DFT results

Within PBEsol, YLi2RbCl6 (space group R-3) (at 6 GPa) is found to have an ε_s of 6.8.